Q: What does r2SCAN+DMFT at 600 K, paramagnetic give for tetragonal Ba3Mn2Sc2Si2O5 (I4/mmm) (double counting: following, bands: r2scan, kelvin: 600)?
A: The calculated paramagnetic-phase band gap from dynamical mean-field theory is 0.0 eV, the long-time local moment from DMFT is 3.29 Bohr magnetons and the instantaneous local moment from dynamical mean-field theory is 3.56 Bohr magnetons.

Task: estimate the MVS result for orthorhombic PuRu2Si2 (plutonium ruthenium silicide) (Fmmm) ((001) biaxial strain, ε = +2.4%) (remark: not the ground state).
Answer: density of states within about 0.4 eV of the Fermi energy 0.507 states/eV per atom and largest on-site spin moment 4.889 Bohr magnetons